r2SCAN gives CaSc3Ag4 [P4/mmm] a Bader volume averaged over Ca sites of 13.6 Å3, a Bader volume averaged over Sc sites of 12.7 Å3 and a Bader volume averaged over Ag sites of 29.0 Å3.
r2SCAN+DMFT at 600 K with a fixed double counting predicts that Ti5Te6 [C2/c] (double counting: fixed, bands: r2scan, kelvin: 600) has a smaller of the magnetic-ion shares of the valence and conduction band edge states in DMFT, taken as 0 when no gap exists or a wide band sets it of 0.00 %.
r2SCAN gives La5Rh4 [Pnma] a bulk modulus B of 70 GPa.
r2SCAN gives Hf3TaMn3Fe5 [P3m1] a μ_0M of 0.97 T and a spin polarization ratio at the Fermi level of 24 %.